Computed values

Crystal, Symmetry, System, Method, Result
Mo3NiTe3, No. 12, "u: 8.0, double counting: fixed, bands: r2scan, kelvin: 600", r2SCAN+DMFT at 600 K with U = 8 eV and a fixed double counting, "minimum of the magnetic-ion character at the VBM and at the CBM (DMFT, 0 if gapless or if the gap is set by a wide band) 0.00 %"
MoAg3O3F3, No. 146, valence-band holes, HSE06 + SOC, maximum PF/τ at 300 K 14 ×10¹⁰ W/(m K² s); maximum PF/τ at 600 K 23 ×10¹⁰ W/(m K² s); maximum PF/τ at 900 K 24 ×10¹⁰ W/(m K² s)